First-principles data

In3GaAs4 in Pmm2 by GGA-PBE (remark: doubtful: the cell isn't fully relaxed) => unit cell volume 226.7 Å³, number of atoms in the cell 8
BaSrZnGe in F-43m by r²SCAN => conventional cell volume 494.1 Å³, number of atoms in the cell 16, volume per atom 30.88 Å³